Compound, Symmetry, Functional, Result
Cu8VO6, P63cm, PBE+U, volume of the unit cell (30 atoms) 384.0 Å³; volume per atom 12.80 Å³
Ba3Sr3Bi2SbCl3, Cm, PET-MAD-S 1.6 (machine-learned potential), cell volume V 923.6 Å³; number of atoms in the cell 24
BiMnO3, P21/c, r2SCAN+U, unit-cell volume 493.6 Å³; number of formula units Z 8
Mg-Sc-Ir-Ni compound MgScIrNi, F-43m, r2SCAN meta-GGA, unit cell volume (Z = 4) 243.3 Å³
silver ruthenium sulfide (AgRuS3), Pca2_1, r2SCAN+rVV10, unit cell volume 339.0 Å³; number of formula units Z 4
GaAlN2, Pmn21, PET-OMat-S (machine-learned potential), cell volume V 89.44 Å³; number of formula units Z 2; volume per atom 11.18 Å³
NbFePd4, Cmmm, DFT (PBEsol), unit cell volume 172.6 Å³; number of formula units Z 2
W-Cr compound W3Cr, Pm-3n, PET-OMAD-S (machine-learned potential), cell volume V 118.9 Å³; number of atoms in the cell 8